DFT results

MoIr2Ga in P4/mmm by WC → computed band gap 0.00 eV
La6IrO12 in R-3 by revPBE0 (remark: doubtful: the run may have ended in a false, metastable or unconverged electronic or spin state) → computed band gap 2.17 eV